formula & symmetry & theory & result \\
\hline
RaBaI$_3$ & Cmc2$_1$, no. 36 & r²SCAN+rVV10 & volume of the unit cell (Z = 8) 1835 Å³ \\
SrMgPt$_2$Al & I$\bar{4}$m2, no. 119 & DFT-PBEsol & conventional cell volume 202.1 Å³; number of formula units Z 2 \\
Cd4SSeTe2 & Pmm2 & DFT-PBEsol & volume of the conventional unit cell 191.8 Å³; number of formula units Z 1 \\
zirconium silicate & P2, no. 3 & DFT-PBEsol & volume of the conventional unit cell 303.8 Å³; number of formula units Z 3; volume per atom 16.88 Å³ \\
Na$_6$OPo$_2$ & P$\bar{3}$m1, no. 164 & DFT-r2SCAN & cell volume (Z = 1) 221.8 Å³ \\
Lu$_2$ScMg$_9$ & P$\bar{3}$m1, no. 164 & RPBE & conventional cell volume (12 atoms) 296.2 Å³ \\
SbSiTe3 & R-3 & r²SCAN+D3 & volume of the unit cell (hexagonal axes, 30 atoms) 971.4 Å³ \\
kesterite CZTS & - & DFT-PBE & unit cell volume (16 atoms) 327.6 Å³ \\